Calculated properties

[r2SCAN meta-GGA] CoIn2 (space group Fddd), at 5 GPa: largest Co–ligand distance in the first coordination shell = 2.710 Å, relative volume variation = -4.461 %